Simulation summary

- Co2MnNiB2 in Fmm2: r2SCAN+rVV10 unit-cell volume 214.3 Å³, number of formula units Z 4
- cesium copper hydride CsCuH<sub>2</sub> in Fd-3m: r²SCAN cell volume V 518.7 Å³, number of atoms in the cell 32, volume per atom 16.21 Å³
- hafnium tungsten carbide HfWC in P3m1: r²SCAN conventional cell volume 41.99 Å³, number of formula units Z 1, volume per atom 14.00 Å³
- Mn-Pd-In compound MnPd<sub>4</sub>In<sub>3</sub> in P4/mmm: r²SCAN volume of the conventional unit cell (Z = 1) 134.7 Å³